Computed values

crystal & symmetry & case & method & remark & defect formation energy [eV] \\
\hline
AgMg$_2$Ca$_3$ & C2/m & neutral vacancy on the Mg sublattice (V$_{Mg}$) (next to 2 Ag, 8 Ca and 4 Mg), 36-atom supercell, referenced to the pure elements & LDA & doubtful: it includes the strain energy of another functional's geometry & 0.91 \\
Ba3Rh2BiO9 & P-3m1 & neutral Rh vacancy, 30-atom cell, from the pure elements & TM & doubtful: it includes the strain energy of another functional's geometry & 3.64 \\
SnZrS$_3$Se & Imm2 & neutral antisite S on the Se sublattice (S$_{Se}$), 24-atom supercell, referenced to the pure elements & PET-MAD-S 1.6 (machine-learned potential) & - & -0.32 \\
SnSi$_2$Ge$_3$ & P6$_3$mc & neutral vacancy on the Ge sublattice (V$_{Ge}$) (next to 4 Si), 36-atom supercell, referenced to the pure elements & BEEF-vdW & doubtful: it includes the strain energy of another functional's geometry & 1.98 \\
ordered In$_{0.5}$Ga$_{0.5}$S & I4/mcm & neutral native S interstitial (S$_{i}$), 32-atom supercell, referenced to the pure elements & PET-OMat-S (machine-learned potential) & - & 1.38 \\
GaAu$_2$Ti & P4/mmm & neutral vacancy on the Ga sublattice (V$_{Ga}$), 32-atom supercell, referenced to the pure elements & PET-OMat-S (machine-learned potential) & - & 0.21 \\
Ga$_3$CuPd$_4$La$_2$ & P-4m2 & neutral vacancy on the Pd sublattice (V$_{Pd}$) (site 3 of 3), 30-atom supercell, referenced to the pure elements & HSE06 & doubtful: it includes the strain energy of another functional's geometry & 1.65 \\
ordered Sn$_{0.0625}$Ge$_{0.6875}$Si$_{0.25}$ & P1 & neutral vacancy on the Ge sublattice (V$_{Ge}$) (site 4 of 11), 32-atom supercell, referenced to the pure elements & HSE06 & doubtful: it includes the strain energy of another functional's geometry & 3.12 \\
Al$_7$Ni$_5$Rh$_2$ & P2/m & neutral antisite Al on the Ni sublattice (Al$_{Ni}$) (site 2 of 3), 28-atom supercell, referenced to the pure elements & LAK & doubtful: it includes the strain energy of another functional's geometry & 1.43 \\
Al$_7$Cu$_2$Sc$_3$ & C2/m & neutral vacancy on the Al sublattice (V$_{Al}$) (6-fold site), 36-atom supercell, referenced to the pure elements & PBEsol & - & 1.70 \\
GaMnMoC & P6$_3$mc & neutral vacancy on the Mo sublattice (V$_{Mo}$), 32-atom supercell, referenced to the pure elements & PET-OMat-S (machine-learned potential) & - & 1.67 \\
BiNbMg$_{14}$ & P-6m2 & neutral vacancy on the Mg sublattice (V$_{Mg}$) (next to 1 Bi, 10 Mg and 1 Nb), 48-atom supercell, referenced to the pure elements & r²SCAN & - & 0.94 \\
Ir$_4$La$_2$GeSi$_3$ & P-4m2 & neutral vacancy on the La sublattice (V$_{La}$), 30-atom supercell, referenced to the pure elements & PBEsol & - & 4.68 \\
Ga$_3$RuCo$_2$ & P4/mmm & neutral vacancy on the Co sublattice (V$_{Co}$), μ_Co at the Co-rich limit & r²SCAN & - & 0.41 \\
Sn$_2$O$_3$ & C2/m & neutral vacancy on the Sn sublattice (V$_{Sn}$) (3-fold site), O-rich case, periodic cell with 30 atoms & rVV10 & - & -0.04 \\
Cd$_6$S$_4$SeTe & P3m1 & neutral vacancy on the Cd sublattice (V$_{Cd}$) (site 1 of 6), 36-atom supercell, referenced to the pure elements & SevenNet-l3i5+D3(BJ) (machine-learned potential) & - & 3.08 \\